compound  symmetry  functional  remark  result
Zn2Au2Ag  C2/m  r2SCAN meta-GGA  -  volume of the conventional unit cell (10 atoms) 160.2 Å³
Sc2H2ClBr3  P3m1  rVV10  -  volume of the conventional unit cell (Z = 1) 151.7 Å³
rock-salt radium selenide  Fm-3m  optB88-vdW  -  volume of the conventional unit cell 316.9 Å³; number of formula units Z 4
Ir4Fe  I4/m  BLYP  not the ground state  volume of the conventional unit cell (10 atoms) 147.7 Å³
Sn6V6La  P6/mmm  r2SCAN meta-GGA  -  volume of the conventional unit cell 246.1 Å³; number of formula units Z 1
Nb (niobium metal)  Fd-3m  PET-OMAD-S (machine-learned potential)  -  volume of the conventional unit cell 437.9 Å³; number of atoms in the cell 24; volume per atom 18.25 Å³
Ti4TeO11  P-1  HSE06 hybrid DFT  -  volume of the conventional unit cell (Z = 2) 396.5 Å³
Hf2BiKO6  R3  BEEF-vdW  -  volume of the conventional unit cell (hexagonal axes, 30 atoms) 433.4 Å³
C6H4CuN2O10  C2/c  r²SCAN+U+rVV10  -  volume of the conventional unit cell 882.3 Å³; number of formula units Z 4
LiGdF4 (gadolinium lithium fluoride)  I4_1/a  BLYP  -  volume of the conventional unit cell 315.1 Å³; number of formula units Z 4
WNbSi4  P2_1/m  DFT (PBE)  -  volume of the conventional unit cell 170.6 Å³; number of atoms in the cell 12
HBr  I4mm  PET-OMAD-S+D3(BJ) (machine-learned potential)  -  volume of the conventional unit cell (4 atoms) 84.03 Å³